Computed values

epsilon1-Cu3Ge | DFT-r2SCAN | electric field gradient V_zz at Ge 1.90 ×10²¹ V/m² | quadrupole asymmetry parameter for germanium 0.59 | Ge quadrupolar coupling magnitude 8.99 MHz | highest zero-field quadrupole resonance frequency of the Ge nuclei 1.45 MHz
KCoTeO6 [P312] | r2SCAN+U | electric field gradient V_zz at K -2.26 ×10²¹ V/m² | quadrupole asymmetry parameter for potassium 0.00 | K quadrupolar coupling magnitude 3.29 MHz | highest zero-field quadrupole resonance frequency of the K nuclei 1.64 MHz | electric field gradient V_zz at Co -15.7 ×10²¹ V/m² | quadrupole asymmetry parameter for cobalt 0.00
MnPt6Zn [P4/mmm, no. 123] | DFT-r2SCAN | electric field gradient V_zz at Mn -0.47 ×10²¹ V/m² | quadrupole asymmetry parameter for manganese 0.00 | Mn quadrupolar coupling magnitude 3.78 MHz | highest zero-field quadrupole resonance frequency of the Mn nuclei 1.14 MHz | electric field gradient V_zz at Zn 0.14 ×10²¹ V/m² | quadrupole asymmetry parameter for zinc 0.00
K6SrCl8 [Fm-3m, no. 225] | r2SCAN+rVV10 | electric field gradient V_zz at K 0.49 ×10²¹ V/m² | quadrupole asymmetry parameter for potassium 0.66 | K quadrupolar coupling magnitude 0.717 MHz | highest zero-field quadrupole resonance frequency of the K nuclei 0.384 MHz | electric field gradient V_zz at Sr 0.00 ×10²¹ V/m²
Mg6ZnGa [I4/mmm] | DFT-r2SCAN | electric field gradient V_zz at Zn -0.83 ×10²¹ V/m² | quadrupole asymmetry parameter for zinc 0.00 | Zn quadrupolar coupling magnitude 2.45 MHz | highest zero-field quadrupole resonance frequency of the Zn nuclei 0.735 MHz | electric field gradient V_zz at Ga -2.13 ×10²¹ V/m² | quadrupole asymmetry parameter for gallium 0.00
alpha-NaFeO2 | r2SCAN+U | electric field gradient V_zz at O -1.02 ×10²¹ V/m² | quadrupole asymmetry parameter for oxygen 0.00 | O quadrupolar coupling magnitude 0.630 MHz | highest zero-field quadrupole resonance frequency of the O nuclei 0.189 MHz
RbAuI2Br2 [P21/c] | r2SCAN+rVV10 | electric field gradient V_zz at Rb 2.29 ×10²¹ V/m² | quadrupole asymmetry parameter for rubidium 0.69 | Rb quadrupolar coupling magnitude 7.40 MHz | highest zero-field quadrupole resonance frequency of the Rb nuclei 3.98 MHz | electric field gradient V_zz at I 83.0 ×10²¹ V/m² | quadrupole asymmetry parameter for iodine 0.12
Na3Sr2EuBiSb2 [Amm2, no. 38] | r2SCAN+rVV10 | electric field gradient V_zz at Sb 0.88 ×10²¹ V/m² | quadrupole asymmetry parameter for antimony 0.51 | Sb quadrupolar coupling magnitude 11.6 MHz | highest zero-field quadrupole resonance frequency of the Sb nuclei 3.33 MHz